First-principles data

## Hf8W (I4/mmm)
r2SCAN meta-GGA results
cell volume (Z = 2): 387.1 Å³

## TiNiSi4 (C2/m)
AM05 results
cell volume (Z = 2): 172.5 Å³

## FeRh2Sc (Fm-3m)
r2SCAN meta-GGA results
cell volume (16 atoms): 237.6 Å³

## Ag2MoO4 (Fd-3m)
HSE06 hybrid DFT results
cell volume (Z = 8): 827.7 Å³
volume per atom: 14.78 Å³

## GeMo2 (P-3m1)
r2SCAN meta-GGA results
cell volume: 45.94 Å³
number of atoms in the cell: 3

## FrTe2U (P6_3/mmc)
r2SCAN+rVV10 results
cell volume: 338.7 Å³
number of formula units Z: 2
volume per atom: 42.34 Å³

## Mg5HgS4Te2 (P3m1)
MACE-MPA-0+D3(BJ) (machine-learned potential) results
cell volume: 317.1 Å³
number of formula units Z: 1
volume per atom: 26.43 Å³

## In3GaAs4 (R3m)
DFT (PBEsol) results
cell volume (hexagonal axes, 24 atoms): 643.6 Å³
volume per atom: 26.82 Å³

## ILaTe (Pnma)
DFT (PBE) results
cell volume (12 atoms): 430.7 Å³

## CdMgO3Zn (Cm)
SevenNet-l3i5 (machine-learned potential) results
cell volume (Z = 4): 331.1 Å³

## Ag2SiTe4Zn (I-42m)
r2SCAN+rVV10 results
cell volume (Z = 2): 470.9 Å³

## GeSb2Se4 (R3m)
DFT-LDA results
cell volume (hexagonal axes, 21 atoms): 509.9 Å³